Calculated properties

Calculations on K2Pd3S6U (Fmmm) with r2SCAN meta-GGA yield a total spin moment of 2.00 μB/formula unit.
With GGA-PBEsol, we obtain for As2OSr4 (I4/mmm) a total spin moment of 0.00 μB per formula unit.
With GGA-PBE, we obtain for Cr2N5Ti2Zr (R3m) (remark: another spin order may be lower) a magnetic moment of 4.29 μB/formula unit.
Calculations on ZrAl2Ge (I-4m2) with r2SCAN meta-GGA yield a total magnetic moment per formula unit of 0.00 μB.
With r²SCAN+rVV10, we obtain for KLaRuSi (P4/nmm) a total magnetic moment of 0.00 μB per formula unit.
Calculations on KNiIO6 (P312) with r²SCAN+rVV10 yield a total spin moment of 0.00 μB/formula unit.
With r²SCAN+D4, we obtain for AuSbTe (P3m1) a total magnetic moment of 0.00 μB per formula unit.
With r²SCAN+rVV10, we obtain for Cs3Cu3P2 (R-3m) a net moment per formula unit of 0.00 μB.
Calculations on S3SeY4 (P63/mmc) with r2SCAN meta-GGA yield a total magnetic moment of 0.00 μB/formula unit.
Calculations on monoclinic copper germanium sulfide with HSEsol yield a magnetic moment of 0.00 μB per formula unit.
Calculations on L12 Ni3Co (Pm-3m) with r²SCAN+SOC (remark: doubtful: the cells may be in different spin or electronic states, so their differences needn't come from the stated change) yield a M_tot per f.u. of 4.15 Bohr magnetons.
With r²SCAN+rVV10, we obtain for BaGa2Te4 (I-4) a magnetic moment per formula unit of 0.00 μB.
With revPBE, we obtain for wolframite-type nickel tungstate (remark: other calculations of this phase find no net moment) a net magnetic moment of 2.00 μB per formula unit.
Calculations on NiPd (R-3m) with DFT-LDA yield a net moment per formula unit of 1.00 μB.
Calculations on Co2Ni5Ru5 (C2/m) with r2SCAN meta-GGA (remark: another spin order may be lower) yield a magnetic moment of 7.44 μB per formula unit.
With r2SCAN meta-GGA, we obtain for As3Cd2Ge2P (C2) a magnetic moment per formula unit of 0.00 μB.
Calculations on RbLaTa2O7 (P4/mmm) with r²SCANh yield a net moment per formula unit of 0.00 μB.
Calculations on ScTeCl (P42/mmc) with r²SCAN+rVV10 yield a magnetic moment of 0.00 μB/formula unit.
With r²SCAN+D4, we obtain for GeSiAs2 (R3m) a net moment per formula unit of 0.00 μB.
With r2SCAN meta-GGA, we obtain for AmCaO8V2 (I-4m2) a total spin moment per formula unit of 5.00 μB.
Calculations on Ge2MgO5 (Pnma) with r2SCAN meta-GGA yield a M_tot per f.u. of 0.00 Bohr magnetons.
Calculations on Co9IrNi2 (P-62m) with r2SCAN meta-GGA (remark: another spin order may be lower) yield a magnetic moment per formula unit of 18.35 μB.
Calculations on MoNb2O6 (P-421m) with r2SCAN meta-GGA yield a magnetic moment of 0.00 μB per formula unit.
With r2SCAN meta-GGA, we obtain for Y2HfN3 (Immm) a total magnetic moment of 0.00 μB per formula unit.